Simulation summary

SrCuSbSe3 [P21/m] was studied in r²SCAN+rVV10, where its elastic constant (C11) equals 65.5 GPa, its elastic constant (C12) equals 35.2 GPa, its elastic constant (C13) equals 35.1 GPa, its elastic constant (C22) equals 106 GPa, its elastic constant (C23) equals 24.0 GPa and its elastic constant (C33) equals 85.0 GPa.
A (100) slab of CuY2Se [Cmcm] (film 7.7 angstroms in thickness) was studied in PET-OMAD-S (machine-learned potential), where its surface energy equals 1.1 J/m2.